Calculated properties

- bismuth lead tantalum oxide BiPb₂TaO₆ (I4/m): MACE-MPA-0 (machine-learned potential) cell volume V (20 atoms) 308.3 Å³
- strontium tin oxide Sr₃SnO (R-3m): r2SCAN+rVV10 volume of the conventional unit cell (hexagonal axes, 45 atoms) 1230 Å³, volume per atom 27.34 Å³